| crystal | space group | theory | reflection dip wavelength λ_dip [nm] | reflectivity at the bottom of the spectral dip [%] |
|---|---|---|---|---|
| GaSb2O6 | P42/mnm | r2SCAN | 700 | 2 |
| MgRhZn2 | P4/mmm | r2SCAN | 450 | 39 |
| intermetallic Ag2Zn3 | C2/m | r2SCAN | 460 | 66 |
| intermetallic Mg3Rh2Ga | Fd-3m | r2SCAN | 530 | 53 |
| CaIrZnAl | Cmc21 | r2SCAN | 400 | 46 |
| intermetallic FeCo2 | Cmmm | r2SCAN | 650 | 52 |
| intermetallic Mg4PdAg3 | P4/mmm | r2SCAN | 560 | 68 |
| intermetallic Ba3MgZn | Cmcm | r2SCAN | 610 | 49 |
| Ag2HgSnSe2S2 | Fmm2 | r²SCAN+rVV10 | 440 | 23 |
| LaAgO3 (lanthanum silver oxide) | R-3c | r2SCAN | 580 | 22 |
| intermetallic ScNi2Rh | P4/mmm | r2SCAN | 700 | 52 |
| intermetallic Zr2Pd9Au | P4/mmm | r2SCAN | 390 | 53 |
| PrNi2Sn2 | I4/mmm | r2SCAN | 670 | 32 |
| Ti6ZnSe2 (titanium zinc selenide) | P-62m | r2SCAN | 470 | 50 |
| Y3Ir2PtZn3 | P-62m | r2SCAN | 440 | 51 |
| PrPdSb (praseodymium palladium antimonide) | P63/mmc | r2SCAN | 480 | 37 |
| ZrPdZn11 | C2/m | r2SCAN | 480 | 50 |
| intermetallic YPt4Cu | F-43m | r2SCAN | 670 | 53 |
| ordered Ba0.25Sr0.75Ag | Im-3m | r2SCAN | 720 | 30 |
| Ca2MgGe2 (calcium magnesium germanide) | P4/mbm | r2SCAN | 610 | 33 |
| Ba4ScNb3O12 | Im-3m | r2SCAN | 690 | 2 |
| intermetallic IrPtGa4 | I41/amd | r2SCAN | 430 | 39 |
| intermetallic Sr2YZn6 | P6/mmm | r2SCAN | 390 | 29 |
| Sc3Hf2NbN6 (scandium hafnium niobium nitride) | C2/m | r2SCAN | 390 | 11 |